{"formula": "YIrF7", "sg": "P21/c", "xc": "DFT-r2SCAN", "unit cell volume (36 atoms) [Å³]": 509.4}
{"formula": "WKCs2BrCl5", "sg": "I4mm, no. 107", "xc": "DFT-PBEsol", "unit cell volume (20 atoms) [Å³]": 616.0}
{"formula": "SnCu16Ca7S16", "sg": "P-3m1, no. 164", "xc": "r2SCANh", "cell volume [Å³]": 692.4, "number of formula units Z": 1}
{"formula": "MgCuCl4", "sg": "P2_1/c, no. 14", "xc": "r2SCAN+rVV10", "volume of the unit cell [Å³]": 253.9, "number of atoms in the cell": 12}